compound	functional	remark	result
AuTi deposited on amorphous HfSiO4	r2SCAN with HSE06 band edges	a learned potential made the glass; doubtful	φBp 4.671 eV
crystalline HfW deposited on amorphous HfO2, with 2 O/nm² at the interface	r2SCAN with HSE06 band edges	a learned potential made the glass; doubtful	φBp 4.242 eV
AgNi on amorphous HfO2	r2SCAN with HSE06 band edges	a learned potential made the glass; doubtful	φBp 3.789 eV
amorphous Si0.6Ba0.4O1.6 on GaN	r2SCAN with hybrid band edges	a learned potential made the glass	valence-band edge of GaN above that of Si0.6Ba0.4O1.6 1.677 eV
Re (0001)/ML BiOI	r2SCAN+rVV10 with HSE06 band edges	this method failed a lab check: a barrier's change between two contacts, against spectra	φBp 2.68 eV
crystalline CdW deposited on amorphous ZrO2	r2SCAN with HSE06 band edges	a learned potential made the glass; doubtful	φBp 4.037 eV
crystalline Ti deposited on amorphous HfO2, with 2 O/nm² at the interface	r2SCAN with HSE06 band edges	a learned potential made the glass; doubtful	φBp 4.40 eV
amorphous Al0.5Mg0.5O0.76N0.33 on GaN	r2SCAN with hybrid band edges	a learned potential made the glass	valence-band edge of GaN above that of Al0.5Mg0.5O0.76N0.33 0.280 eV
Mn3W deposited on amorphous Al2O3	r2SCAN with HSE06 band edges	a learned potential made the glass; doubtful	φBp 4.19 eV
amorphous La0.7Mg0.3O1.35/4H-SiC insulator-semiconductor interface	r2SCAN with hybrid band edges	a learned potential made the glass	valence-band edge of 4H-SiC above that of La0.7Mg0.3O1.35 2.252 eV
amorphous Ca0.6Ta0.4O1.6/GaN insulator-semiconductor interface	r2SCAN with hybrid band edges	a learned potential made the glass	valence-band edge of GaN above that of Ca0.6Ta0.4O1.6 1.49 eV
BeTa deposited on amorphous SiO2	r2SCAN with HSE06 band edges	a learned potential made the glass; doubtful	φBp 5.224 eV
crystalline HfC deposited on amorphous ZrO2, with 4.5 O/nm² at the interface	r2SCAN with HSE06 band edges	a learned potential made the glass; doubtful	φBp 4.319 eV
crystalline W3TiN4 deposited on amorphous ZrO2	r2SCAN with HSE06 band edges	a learned potential made the glass; doubtful	φBp 4.193 eV
largely disordered BeSc deposited on amorphous Al2O3, with 2 O/nm² at the interface	r2SCAN with HSE06 band edges	a learned potential made the glass; doubtful	φBp 5.21 eV
Fm-3m Co(100) on Cmc21 Bi2SiO5(100)	r2SCAN+rVV10 with HSE06 band edges	this method failed a lab check: a barrier's change between two metals on one substrate	φBp 2.41 eV